Computed values

r2SCAN+rVV10 gives NaLiZnCl4 in Pc a magnetic moment per formula unit of 0.00 μB.
r2SCAN predicts that CeCu2Ge2 in I4/mmm (remark: the magnetic order is undecided) has a magnetic moment per formula unit of 0.00 μB.